Calculated properties

| Formula | Symmetry | Theory | Mean Bader charge (Mn) [e] | Mean Bader charge (Co) [e] | Mean Bader charge (P) [e] |
|---|---|---|---|---|---|
| MnCoP2 | Pmc2_1 | DFT-r2SCAN | 0.68 | 0.23 | -0.46 |